compound  space group  case  theory  remark  result
Ba2Ni3F10  C2/m  -  r2SCAN+U  -  Pugh ratio (K/G) 2.31; longitudinal sound velocity 4.90 km s⁻¹; transverse wave speed cT 2.57 km s⁻¹; average elastic wave velocity vm 2.87 km s⁻¹; θ_Debye 360 K; minimum phonon thermal conductivity 0.99 W/mK
monoclinic NpH2Br8  No. 12  Mössbauer signal from 237Np nuclei  r2SCAN+rVV10  -  Np Mössbauer isomer shift with respect to NpAl2 -33 mm/s
Co2Si3  P-4c2  (100) surface, ending in Si over 2 Co and, on the other side, ending in Si over Si and 2 Co  r2SCAN meta-GGA  -  average surface formation energy 1.39 J/m²; azimuthally averaged mean surface stress (tensile > 0) 3.5 N/m
tetragonal Cu2S  -  -  r2SCAN meta-GGA  signs depend on the cell's orientation  electro-optic coefficient r41 0.34 pm/V
Ti2Nb8Mo  C2/m  -  r2SCAN meta-GGA  -  ε1 at 633 nm -4.2; imaginary permittivity ε″ at 633 nm 19
hexagonal Al3Ir2NiTi3  No. 189  -  r2SCAN meta-GGA  -  nearest-neighbour Ni–Al distance 2.41 Å; nearest-neighbour Ir–Al distance 2.66 Å; nearest-neighbour Ti–Ir distance 2.66 Å
BaZrSi3O9  P-6c2  at 600 K  r2SCAN meta-GGA  -  intragranular κ_lat along the a axis (grain size 100 nm) 1.3 W/mK; b-axis lattice thermal conductivity of a single 100 nm grain 1.3 W/mK; c-axis lattice thermal conductivity of a single 100 nm grain 1.9 W/mK
tetragonal Co2Na6O5  No. 136  -  derived from the RPA on the spins' coupling (on r2SCAN+U's orbitals)  -  RPA energy of the ferromagnetic state relative to the most stable antiparallel order 88 meV per magnetic atom
(111)-oriented CsCl-type IrY surface  -  outermost layer half a plane of Ir, subsurface Y  r2SCAN meta-GGA  -  directionally averaged tensile surface stress 1.4 N/m
tetragonal SnCu3La2Ge4  No. 115  -  r2SCAN meta-GGA  -  density of states at the Fermi energy including spin-orbit interaction 0.25 per eV per atom
monoclinic PuTlRbSe3  No. 11  -  r2SCAN+rVV10  -  electric field gradient Vzz at Rb -5.09 ×10²¹ V/m²; ηQ(Rb) 0.30; magnitude of e²qQ/h at the Rb site 16.4 MHz; highest-frequency Rb NQR line 8.34 MHz; electric field gradient Vzz at Tl -6.27 ×10²¹ V/m²; ηQ(Tl) 0.09
monoclinic MoO3  No. 7  -  r2SCAN+rVV10  -  effective mass of holes in the b direction 2.5 m₀; hole effective mass at 3 degrees from the direction perpendicular to the ab plane 3.2 m₀; effective hole mass along a direction 3° from the a axis 14 m₀
orthorhombic Zn3Pt4Pr2  No. 64  -  r2SCAN+rVV10  4f moments left out  net magnetic moment μ 0.00 Bohr magnetons per atom
orthorhombic VNbB2  No. 63  -  r2SCAN meta-GGA  -  net magnetic moment μ 0.00 Bohr magnetons per atom
kyawthuite (BiSbO4)  -  -  r2SCAN meta-GGA  -  ν of the strongest IR band 373 cm⁻¹; intensity of the strongest IR band 988 km/mol; total integrated IR intensity 5706 km/mol; largest ωLO among the polar modes 750 cm⁻¹
AgInGeSe4  I-4  -  r2SCAN and r2SCAN+rVV10  -  static relative permittivity 10.0
Mg2TeO5  C2/c  at 600 K  r2SCAN meta-GGA  -  κL 5.1 W/mK; kL (no isotope scattering) 5.1 W/mK; lattice thermal conductivity at a crystallite size of 100 nm 4.1 W/mK; thermal diffusivity due to phonons 1.5 mm²/s; volumetric heat capacity at constant volume 3.40 MJ/(m³ K); mode-heat-capacity-weighted average anharmonic linewidth as a percentage of frequency 3.3
monoclinic ZnCa2PN  No. 11  -  r2SCAN meta-GGA  -  V/N 18.7 A^3/atom
Zn3InGaO6  R3m  Al on Zn's site, site 3a at 0 0 0.12  r2SCAN with HSE06 band edges  further charges may be stable  (+1/0) donor level above the valence band 2.77 eV; (+1/0) donor level below the conduction band 0.03 eV
orthorhombic Al8Sr3  No. 71  -  r2SCAN meta-GGA  -  maximum ρλ over the transport axes 84.6 ×10⁻¹⁶ Ω m²
monoclinic ZnLa4Se2S  No. 10  -  r2SCAN+rVV10  -  average Bader volume of La 24.1 Å³; average Bader volume of Zn 32.5 Å³; average Bader volume of Se 32.7 Å³; average Bader volume of S 29.3 Å³
orthorhombic TaLi2N2F  No. 59  -  r2SCAN shifted to the HSE06 gap  -  long-wavelength limit of the optical refractive index n∞ 2.44; optical dielectric constant 5.96; n(589 nm) 2.60; long-wavelength birefringence 0.387; birefringence at 589 nm 0.476; Vd 10
orthorhombic PdNiMgO4  No. 74  -  r2SCAN+U  -  average phonon frequency of the Mg atoms 332 cm⁻¹; average phonon frequency of the Ni atoms 235 cm⁻¹; average phonon frequency of the Pd atoms 271 cm⁻¹; average phonon frequency of the O atoms 470 cm⁻¹
MgC2  P42/mnm  Au substituting for Mg, 25% Au  DFT-LDA  -  theoretical largest spacing between adjacent energy levels near the Fermi level 1.629 eV; theoretical highest occupied to lowest unoccupied eigenvalue gap 0.000 eV
Ca2Pt2Ag  Immm  -  r2SCAN meta-GGA  -  V/N 21.6 A^3/atom
Cr3Ge  Pm-3n  -2% biaxial strain in the (001) plane  HSE06 hybrid DFT  -  lowest optical phonon frequency at Γ (imaginary shown as negative) 158.5 cm⁻¹
cubic Na3SbO3  No. 217  vacant oxygen site (Vac_O)  r2SCAN with HSE06 band edges  further charges may be stable  unpaired electron count at charge +2 0.00; unpaired electron count at charge +1 1; unpaired electron count at charge 0 0.00
trigonal SnMgCaCl6  No. 163  -  r2SCAN+rVV10 shifted to the HSE06 gap  -  long-wavelength limit of the optical refractive index n∞ 1.88; optical dielectric constant 3.53; n(589 nm) 1.93; long-wavelength birefringence 0.021; birefringence at 589 nm 0.021; Vd 22
orthorhombic FeMnB2  No. 31  -  r2SCAN meta-GGA  -  R at λ = 450 nm 48 %; R at λ = 550 nm 54 %; R at λ = 633 nm 57 %; R at λ = 650 nm 58 %
ternary skutterudite Rh2Ge3Se3  R-3  -  r2SCAN meta-GGA  -  theoretical bandgap energy 0.65 eV
monoclinic AcHCl2  No. 11  -  r2SCAN meta-GGA  -  electron DOS effective mass 3.2 m₀; electron effective density of states (Nc) at room temperature 1.5e+20 cm⁻³; splitting between the lowest and second-lowest conduction bands 0.34 eV; hole effective mass mp* 1.7 m₀; mh* (DOS) 3.1 m₀; Nv at room temperature 1.4e+20 cm⁻³
cubic Al2NiHf3C  No. 227  -  r2SCAN meta-GGA  -  5d-projected local density of states at the Fermi level per eV per hafnium atom 0.74; 3d-projected local density of states at the Fermi level per eV per nickel atom 0.28; 3p-projected local density of states at the Fermi level per eV per aluminum atom 0.28; 2p-projected local density of states at the Fermi level per eV per carbon atom 0.092